DFT-PBE run on RbLiHfF6 in F-43m, no. 216 finished: volume of the unit cell (Z = 4) = 590.0 Å³, volume per atom = 16.39 Å³
PET-OMat-S (machine-learned potential) run on MnFe2Ni in P4/mmm, no. 123 finished: unit-cell volume = 44.30 Å³, number of atoms in the cell = 4, volume per atom = 11.08 Å³
DFT (r2SCAN) run on ZnTeO3 in Pnma, no. 62 finished: unit-cell volume (20 atoms) = 277.8 Å³
DFT (r2SCAN) run on TaNb2W3C5 in Cm, no. 8 finished: cell volume V (Z = 2) = 256.7 Å³, volume per atom = 11.67 Å³
r²SCAN-L run on Fe2NiSn in F-43m, no. 216 finished: unit-cell volume = 216.4 Å³, number of atoms in the cell = 16
MACE-MPA-0 (machine-learned potential) run on Cd2TiSnO6 in R3, no. 146 finished: volume of the unit cell (hexagonal axes) = 387.3 Å³, number of formula units Z = 3
DFT (r2SCAN) run on VNi in P4/mmm, no. 123 finished: cell volume V = 23.14 Å³, number of atoms in the cell = 2
Stillinger-Weber (force field) run on ordered Cd0.8Hg0.2Te in I-4, no. 82 finished: unit cell volume = 678.5 Å³, number of atoms in the cell = 20
DFT (r2SCAN) run on ScZrNb4Cu3 in P4/nmm, no. 129 finished: unit cell volume = 302.2 Å³, number of atoms in the cell = 18, volume per atom = 16.79 Å³
DFT (r2SCAN) run on TiMo2In in P4/nmm, no. 129 finished: unit-cell volume = 1462 Å³, number of formula units Z = 20
MACE-MPA-0+D3(BJ) (machine-learned potential) run on In5P4As in Imm2, no. 44 finished: unit cell volume = 528.7 Å³, number of formula units Z = 2
vdW-DF-cx run on Cu2ZnSiS4 in Pc finished: unit cell volume (16 atoms) = 290.8 Å³
DFT (r2SCAN) run on Cs2LiBiCl6 in Fm-3m, no. 225 finished: volume of the conventional unit cell = 1188 Å³, number of atoms in the cell = 40
hybrid DFT (HSE06) run on TlC4O2F2 in P-1 (remark: doubtful: it relaxed to a cell whose proportions differ from the given one's by over 8%) finished: volume of the unit cell (Z = 2) = 268.5 Å³
DFT (r2SCAN) run on ScTaC in P-3m1 finished: unit cell volume (6 atoms) = 92.28 Å³
HSE06+D3 run on C8H12N4 in P-1 finished: conventional cell volume = 227.2 Å³, number of atoms in the cell = 24
revPBE run on CuO in P4_2/mmc, no. 131 finished: conventional cell volume (Z = 2) = 46.50 Å³
optPBE-vdW run on MgAlAsO in Pca21 finished: cell volume (Z = 4) = 274.2 Å³
DFT-PBEsol run on rammelsbergite (NiAs2) in Pnnm finished: conventional cell volume (6 atoms) = 95.93 Å³
DFT-PBE run on delafossite CuAlO2 in R-3m finished: conventional cell volume (hexagonal axes) = 123.4 Å³, number of atoms in the cell = 12
r²SCANh run on AgGeSiP3 in Cm, no. 8 finished: unit cell volume (12 atoms) = 240.0 Å³
DFT (LDA) run on GaAl2Sb3 in P3m1, no. 156 finished: volume of the conventional unit cell (12 atoms) = 337.3 Å³
DFT (r2SCAN) run on Ba4NdIr3O12 in C2/m, no. 12 finished: cell volume = 606.0 Å³, number of formula units Z = 2, volume per atom = 15.15 Å³
hybrid DFT (HSE06) run on ordered Ti2In0.5Ga0.5 in C2/m, no. 12 finished: cell volume V = 205.9 Å³, number of atoms in the cell = 12